Hole carriers in calcite-type scandium borate was studied in HSE06 + spin-orbit coupling, where its S (900 K, doping 1e+18 cm⁻³) equals 899 uV/K, its S (900 K, doping 1e+19 cm⁻³) equals 700 uV/K, its S (900 K, doping 1e+20 cm⁻³) equals 502 uV/K and its S (900 K, doping 1e+21 cm⁻³) equals 304 uV/K.
Within r²SCAN + spin-orbit coupling, electrons in BaCuAs [P-6m2] (remark: The undoped crystal's own electrons and holes change the coefficient by 10 μV/K or more up to 10¹⁹ per cm³ at 300 K, up to 10²⁰ at 600 K and up to 10²¹ at 900 K, and the second set's often at heavier doping and lower temperature too. Those values, of which some even have their sign reversed, hang on the gap, and on giving electrons and holes the same relaxation time. r2SCAN usually makes a gap too narrow. HSE06 gives these bands a gap of 0.55 eV) is found to have a S (900 K, doping 1e+18 cm⁻³) of 84 uV/K, a S (900 K, doping 1e+19 cm⁻³) of 78 uV/K, a S (900 K, doping 1e+20 cm⁻³) of 0 uV/K and a S (900 K, doping 1e+21 cm⁻³) of -223 uV/K.